Calculated properties

At the r2SCAN+SOC level, Hf substituting for Cu in PtCu3 (Pm-3m) (1 in 24) shows a density of states within about 0.4 eV of the Fermi level of 0.321 states/eV per atom.

According to HSE, cubic Li2PdSb (#216) has a density of states within about 0.4 eV of the Fermi level of 0.266 states/eV per atom.

According to HSE12s, a S dopant on a Te site (STe) in rhombohedral Pd2Te3 (#167) (1 out of 18) has a density of states within about 0.4 eV of the Fermi level of 0.437 states/eV per atom.

At the HISS level, an Ag dopant on an Ir site (AgIr) in tetragonal TiIrAl5 (#123) (1 out of 4) shows a density of states within about 0.4 eV of the Fermi level of 0.321 states/eV per atom.

According to HSE03, monoclinic MgHfZr (#10) (1/1 SL) has a density of states within about 0.4 eV of the Fermi level of 0.518 states/eV per atom.

At the DFT-LDA level, V6IrNi (Pm-3) shows a density of states within about 0.4 eV of the Fermi level of 1.046 states/eV per atom.

At the GGA-PBEsol level, Cu substituting for Co in NbRhCo4 (F-43m) (1 in 16) shows a density of states within about 0.4 eV of the Fermi level of 1.297 states/eV per atom, a spin polarisation near the Fermi level of -50.18 %, a net spin moment of the cell of 20.62 μB and a largest spin moment on one atom of 1.394 μB.

According to HSE, a Mn dopant on a Pt site (MnPt) in B20 PtAl (1 out of 16) has a density of states within about 0.4 eV of the Fermi level of 0.119 states/eV per atom, a spin polarisation near the Fermi level of -27.47 %, a net spin moment of the cell of 4.354 μB and a largest spin moment on one atom of 4.126 μB.

At the optB88-vdW level, a Ge dopant on a Sn site (GeSn) (site 2 of 3) in tetragonal La2Pt3AgSn4 (#115) (1 out of 16) shows a density of states within about 0.4 eV of the Fermi level of 0.453 states/eV per atom.

According to optB88-vdW, a neutral Zn-site vacancy (VZn) (site 1 of 2) in hexagonal Sr4Pd5Zn3 (#187) (supercell size: 36 atoms) has a density of states within about 0.4 eV of the Fermi level of 0.371 states/eV per atom.

According to OFR2, CoNiTe4 (P21/c) has a density of states within about 0.4 eV of the Fermi level of 0.661 states/eV per atom.

According to GGA-PBEsol, a Ca dopant on a Rh site (CaRh) in tetragonal Ti2Rh (#139) (1 out of 9) has a density of states within about 0.4 eV of the Fermi level of 0.826 states/eV per atom.

According to r2SCAN+rVV10, a neutral O interstitial (O_i) in hexagonal MnFe6Ge (#187) (supercell size: 24 atoms) has a density of states within about 0.4 eV of the Fermi level of 0.646 states/eV per atom, a spin polarisation near the Fermi level of -44.56 %, a net spin moment of the cell of 59.09 μB and a largest spin moment on one atom of 3.569 μB.

According to BEEF-vdW, trigonal GaB2N2As (#156) (lattice fixed to that of GaB2N2P) has a density of states within about 0.4 eV of the Fermi level of 0.141 states/eV per atom.

According to HISS, Nb5TiC6 (C2/m) has a density of states within about 0.4 eV of the Fermi level of 0.245 states/eV per atom.

At the HSE level, orthorhombic TiNbRh2Cu (#40) shows a density of states within about 0.4 eV of the Fermi level of 0.524 states/eV per atom.

According to optB88-vdW, trigonal Ta2Sn2S7Se (#156) has a density of states within about 0.4 eV of the Fermi level of 0.321 states/eV per atom.

At the rVV10 level, monoclinic SiSe2F5 (#12) shows a density of states within about 0.4 eV of the Fermi level of 0.155 states/eV per atom, a shear modulus (Hill average) of 17.04 GPa, a Young's modulus (Hill average) of 44.19 GPa and a Poisson's ratio (Hill average) of 0.296.

At the GGA-PBEsol level, orthorhombic Mn3NP (#63) (NM calculation) shows a density of states within about 0.4 eV of the Fermi level of 1.346 states/eV per atom and an energy relative to the ferromagnetic start of 125.1 meV per Mn atom.

According to HSE, a neutral N interstitial (N_i) in trigonal HfNb2VN4 (#156) (supercell size: 32 atoms) has a density of states within about 0.4 eV of the Fermi level of 0.232 states/eV per atom.

At the r2SCAN+rVV10 level, trigonal Nb2MoReS8 (#156) shows a density of states within about 0.4 eV of the Fermi level of 0.358 states/eV per atom, a spin polarisation near the Fermi level of -11.71 % and a largest spin moment on one atom of 0.518 μB.

At the r²SCAN level, Ti8CoPd3 (P4/mmm) (+2% biaxial strain in the (110) plane) shows a density of states within about 0.4 eV of the Fermi level of 0.721 states/eV per atom, a spin polarisation near the Fermi level of 2.56 % and a largest spin moment on one atom of 1.216 μB.

According to r²SCAN, Ga substituting for Al (8-fold site) in HfMnIr2Co2Al2 (P-4m2) (1 in 8) has a density of states within about 0.4 eV of the Fermi level of 0.250 states/eV per atom, a spin polarisation near the Fermi level of 45.08 %, a net spin moment of the cell of 20.19 μB and a largest spin moment on one atom of 3.420 μB.

According to DFT-LDA, tetragonal RuPtGa2 (#123) has a density of states within about 0.4 eV of the Fermi level of 0.317 states/eV per atom.

According to r²SCAN, a neutral Ta-site vacancy (VTa) (site 1 of 3) in orthorhombic Ta5Ru6Cu (#71) (supercell size: 24 atoms) has a density of states within about 0.4 eV of the Fermi level of 0.386 states/eV per atom.

According to BEEF-vdW, orthorhombic CdCu2O3 (#59) has a density of states within about 0.4 eV of the Fermi level of 0.326 states/eV per atom.

At the r²SCAN level, La2SnSi3Sb2 (Fmmm) shows a density of states within about 0.4 eV of the Fermi level of 0.572 states/eV per atom and a highest zone-centre vibration of the computed cell of 196.2 cm⁻¹.

According to GGA-PBEsol, Au9In3Bi2Sb (R3) (at 8 GPa) has a density of states within about 0.4 eV of the Fermi level of 0.332 states/eV per atom.

At the TM level, a Sn dopant on a Ti site (SnTi) in tetragonal Rb2TiF5 (#123) (1 out of 4) shows a density of states within about 0.4 eV of the Fermi level of 0.215 states/eV per atom, a spin polarisation near the Fermi level of 99.27 %, a net spin moment of the cell of 2 μB and a largest spin moment on one atom of 0.685 μB.

At the GGA-PBEsol level, an O dopant on a P site (OP) (9-fold site) in hexagonal CaRu6P4 (#187) (1 out of 12) shows a density of states within about 0.4 eV of the Fermi level of 0.667 states/eV per atom.

At the GGA-PBEsol level, a neutral Zr-site vacancy (VZr) in orthorhombic HfZr2TiSi8 (#38) (supercell size: 36 atoms) shows a density of states within about 0.4 eV of the Fermi level of 0.242 states/eV per atom.

According to PBEsol+U, a neutral O interstitial (O_i) in cubic Cr (#229) (supercell size: 32 atoms) has a density of states within about 0.4 eV of the Fermi level of 0.711 states/eV per atom.